First-principles data

With r2SCAN+rVV10, we obtain for Ti2Te3 (R-3c) a total spin moment per formula unit of 2.0 μB.
Calculations on Mn2PdSSe2 (P3m1) with PBEsol (remark: another spin order may be lower) yield a total spin moment per formula unit of 7.98 μB.
With r2SCAN+rVV10, we obtain for Th7BiYBa23S56 (No. 38) a total spin moment per formula unit of 0.00 μB.
With PBE+U, we obtain for Ta2Gd2EuO9 (No. 139) (remark: another spin order may be lower) a total spin moment per formula unit of 21.0 μB.